rhombohedral ZrSe2 (zirconium(IV) selenide) (space group R3m) by rVV10 => cell volume (hexagonal axes) 233.5 Å³, number of formula units Z 3
Co3NiSi8 (space group R-3m) by GGA-PBE => cell volume (hexagonal axes) 464.4 Å³, number of formula units Z 3